At the PBEsol level, FrK₂H₃ (P3̄m1, no. 164) shows a conventional cell volume (Z = 1) of 151.2 Å³. According to r2SCAN, FePt₅ (Cmmm, no. 65) has a conventional cell volume (Z = 2) of 178.7 Å³.